First-principles data

Crystal & Space group & Method & Result \\
\hline
BiCu$_3$Cr$_4$O$_{12}$ & Im$\bar{3}$, cubic & HSE06 & max abs(m) in Cr atomic spheres 2.34 μB \\
LaAu$_5$In & I$\bar{4}$m2, tetragonal & r2SCAN & modulus of rigidity 26.8 GPa; modulus of elasticity 74.5 GPa; transverse contraction ratio 0.39; density ρ 14.3 g/cm³; modulus of hydrostatic compression 113 GPa; universal anisotropy 0.78 \\
ScTiO3 & R-3 & r2SCAN+U & elastic modulus c$_{11}$ 333 GPa; elastic modulus c$_{12}$ 158 GPa; elastic modulus c$_{13}$ 132 GPa; elastic modulus c$_{33}$ 262 GPa; elastic modulus c$_{44}$ 35.9 GPa; elastic modulus c$_{14}$ 5.7 GPa \\
C$_{11}$H$_{13}$FO$_4$ & C2, monoclinic & r2SCAN+rVV10 & C 2p PDOS per atom integrated over occupied states 2.7; carbon 2p band centre (filled states only, valence band top at zero) -4.93 eV; H 1s PDOS per atom integrated over occupied states 0.6; hydrogen 1s band centre (filled states only, valence band top at zero) -5.68 eV; O 2p PDOS per atom integrated over occupied states 4.7; oxygen 2p band centre (filled states only, valence band top at zero) -4.05 eV \\